{"formula": "rhombohedral BaTiO3", "xc": "r2SCAN", "S11 + S12 at 0 K [1/TPa]": 3.14, "S13 at 0 K [1/TPa]": -0.42, "S33 at 0 K [1/TPa]": 4.32}